We ran PBEsol on HgCd₃SeTe₃ [Cm] and found that its cell volume is 523.6 Å³ and its number of formula units Z is 2.
We ran rVV10 on TaGaSeCl₄ [C2] and found that its unit cell volume is 375.0 Å³, its number of atoms in the cell is 14 and its volume per atom is 26.79 Å³.
When Pb₃S₂Se [P-3m1] is calculated with PBEsol, the unit cell volume is 159.4 Å³ and the number of formula units Z is 1.
We ran r2SCAN on ZrV₂O₅ [Cmcm] and found that its unit cell volume is 393.3 Å³ and its number of atoms in the cell is 32.
We ran WC on ordered Hf₀.₂₅Zr₀.₇₅S₁.₅Se₀.₅ [R-3m] and found that its conventional cell volume (hexagonal axes, 36 atoms) is 836.8 Å³ and its volume per atom is 23.25 Å³.
We ran PBE on NbWO₄ [Cmmm] and found that its volume of the unit cell (12 atoms) is 139.8 Å³.
When CsBrF₆ [R-3m] is calculated with HSE06, the volume of the conventional unit cell (hexagonal axes) is 487.7 Å³ and the number of formula units Z is 3.
We ran MACE-MPA-0 (machine-learned potential) on BaSr₂SnO [P4/mmm] and found that its cell volume is 148.2 Å³ and its number of formula units Z is 1.
We ran r²SCAN+rVV10 on SrAu₂GeSe₄ [I222] and found that its volume of the conventional unit cell is 422.4 Å³ and its number of atoms in the cell is 16.
When NpPtSb [F-43m] is calculated with r²SCAN+rVV10, the unit cell volume is 294.8 Å³ and the number of atoms in the cell is 12.
When TiPd₃ [Pmmn] is calculated with MACE-MPA-0 (machine-learned potential), the cell volume (Z = 2) is 122.1 Å³.
When W2O3Br4 [C2/m] is calculated with r²SCAN+rVV10, the conventional cell volume is 817.9 Å³ and the number of formula units Z is 4.
We ran LDA on LiAuMoO4 [I-4] (remark: doubtful: it relaxed to a cell whose proportions differ from the given one's by over 8%) and found that its volume of the unit cell (14 atoms) is 200.1 Å³.
We ran r2SCAN on PdTl2Br2Cl4 [I4/mmm] and found that its unit cell volume (Z = 2) is 496.0 Å³.
When thortveitite-type Ca₂As₂O₇ [C2/m] is calculated with r2SCAN, the unit cell volume (22 atoms) is 316.8 Å³ and the volume per atom is 14.40 Å³.
When CuSnBiSe₃ [P2₁/m] is calculated with PBEsol, the cell volume (12 atoms) is 296.6 Å³.
We ran r2SCAN on Pb₆S₂Te₃Se [C2] and found that its cell volume (24 atoms) is 749.1 Å³.
When Sr₂NBr [R-3m] is calculated with PET-OMAD-S (machine-learned potential), the unit cell volume (hexagonal axes, Z = 3) is 284.9 Å³.
When ordered Hf₀.₅Zr₀.₅SeTe [Cm] is calculated with r²SCAN+D3(BJ), the unit cell volume (12 atoms) is 337.2 Å³ and the volume per atom is 28.10 Å³.
When GeSnO₄ [Pmn2₁] is calculated with PBEsol, the cell volume is 129.5 Å³ and the number of formula units Z is 2.
We ran optB88-vdW on LiPd₂Sn [Fm-3m] and found that its volume of the conventional unit cell (16 atoms) is 255.3 Å³.
We ran PET-OMat-S (machine-learned potential) on ZnFeCo₄S₈ [F-43m] and found that its volume of the conventional unit cell (Z = 4) is 874.6 Å³ and its volume per atom is 15.62 Å³.
When CuTaTc₂S₄ [P-1] is calculated with r2SCAN, the cell volume is 273.9 Å³, the number of formula units Z is 2 and the volume per atom is 17.12 Å³.
We ran PBEsol on SbBPAs [R3m] and found that its conventional cell volume (hexagonal axes, 12 atoms) is 244.1 Å³.